Within r2SCAN+rVV10, WZrSe$_{4}$ in #10 is found to have a heat of formation of -1.00 eV/atom. PbCs$_{2}$Ge$_{2}$Te$_{4}$ in #12 was studied in SevenNet-l3i5 (machine-learned potential), where its heat of formation equals -0.54 eV/atom. Cr$_{4}$Mn$_{3}$Zn$_{2}$GeSe$_{3}$S$_{5}$ in #157 was studied in r²SCAN, where its heat of formation equals -0.68 eV/atom. Within HSE06, CeCs$_{2}$I$_{6}$ in #164 (remark: doubtful: it includes the strain energy of another functional's geometry) is found to have a heat of formation of -1.62 eV/atom. Within r²SCAN, copper dialuminide (CuAl$_{2}$) in #141 is found to have a heat of formation of -0.09 eV/atom. In the lab, CuAl2 (θ, I4/mcm) shows a formation enthalpy of -40.2 kJ/mol, or -0.139 eV/atom. Within r²SCAN, Nb2Ni3 in P4/nmm is found to have a heat of formation of -0.20 eV/atom. Within r2SCAN+U, SrCr10O15 in Cmce is found to have a heat of formation of -2.33 eV/atom. Within r²SCAN, MgNb2Si in P-1 is found to have a heat of formation of -0.42 eV/atom. Within r²SCAN, Zn$_{3}$Sr$_{2}$As$_{2}$O$_{2}$ in #139 is found to have a heat of formation of -1.49 eV/atom. Within r²SCAN, Hf2RhAu in P4/mmm is found to have a heat of formation of -0.65 eV/atom. VCo$_{2}$Sb in #225 was studied in r²SCAN, where its heat of formation equals -0.04 eV/atom. Within r2SCAN+rVV10, Mg3Al4As6S8Cl2 in P-3m1 is found to have a heat of formation of -1.12 eV/atom. FeCr$_{5}$ in #65 was studied in GGA-PBEsol, where its heat of formation equals 0.06 eV/atom. Within N12, SnGe$_{2}$C$_{3}$Si$_{2}$ in #1 is found to have a heat of formation of 0.40 eV/atom. Within r²SCAN, RuMo$_{2}$V$_{3}$ in #65 is found to have a heat of formation of -0.26 eV/atom. Within r²SCAN, MnPtAl2 in P4/mmm is found to have a heat of formation of -0.66 eV/atom. BaLa in P-6m2 was studied in GAM, where its heat of formation equals 0.17 eV/atom. BiCsGeS$_{4}$ in #14 was studied in revPBE+D3, where its heat of formation equals -0.73 eV/atom. Within r²SCAN, VTi$_{10}$Sb$_{5}$ in #97 is found to have a heat of formation of -0.51 eV/atom. GaNi$_{2}$Zr$_{2}$ in #127 was studied in r²SCAN, where its heat of formation equals -0.57 eV/atom. An atomically thin sheet of GeBi$_{2}$Se$_{4}$ in #160 (1 layer thick) was studied in LDA, where its heat of formation equals -0.26 eV/atom. Within r²SCAN, Ti$_{12}$Sc$_{12}$CuN$_{20}$ in #6 (treated as non-magnetic) is found to have a heat of formation of -1.80 eV/atom. Sc2Fe3Si5 in Ibam was studied in r²SCAN, where its heat of formation equals -0.53 eV/atom. Within r²SCAN, NpNa$_{5}$S$_{5}$ in #12 is found to have a heat of formation of -1.44 eV/atom.